Computed values

Sc2Ir3Ge (R-3m) / r2SCAN / absorption of a small sphere in water (400 to 700 nm): 15 μm²/μm³ / absorption of a small sphere in water (700 to 1350 nm): 3.6 μm²/μm³
Ni3Zn2Sn2 (R3m) / r2SCAN / absorption of a small sphere in water (400 to 700 nm): 20 μm²/μm³ / absorption of a small sphere in water (700 to 1350 nm): 7.1 μm²/μm³
Ta3Ir4Zn (P4/mmm) / r2SCAN / absorption of a small sphere in water (400 to 700 nm): 9.8 μm²/μm³ / absorption of a small sphere in water (700 to 1350 nm): 7.5 μm²/μm³
TlAgBiBr6 (P-31c) / r²SCAN+rVV10 / absorption of a small sphere in water (400 to 700 nm): 4.8 μm²/μm³ / absorption of a small sphere in water (700 to 1350 nm): 5.7 μm²/μm³
In7Sn5 (Pmm2) / r2SCAN / absorption of a small sphere in water (400 to 700 nm): 4.1 μm²/μm³ / absorption of a small sphere in water (700 to 1350 nm): 1.2 μm²/μm³
Ni4Au2Ge7 (C2/m) / r2SCAN / absorption of a small sphere in water (400 to 700 nm): 12 μm²/μm³ / absorption of a small sphere in water (700 to 1350 nm): 3.8 μm²/μm³
Sc4IrGe8 (Pmm2) / r2SCAN / absorption of a small sphere in water (400 to 700 nm): 13 μm²/μm³ / absorption of a small sphere in water (700 to 1350 nm): 5.4 μm²/μm³
LaGa2Al (C2/m) / r2SCAN / absorption of a small sphere in water (400 to 700 nm): 11 μm²/μm³ / absorption of a small sphere in water (700 to 1350 nm): 4.1 μm²/μm³